Crystal; Space group; Functional; Remark; Computed optical gap by G0W0 and the Bethe-Salpeter equation [eV]
trigonal AcGaN₂; No. 152; G0W0 with the Wannier-Mott model (from r2SCAN); estimated for the indirect exciton, with the direct one at 3.21 eV, and with the binding by the Wannier-Mott model; 2.98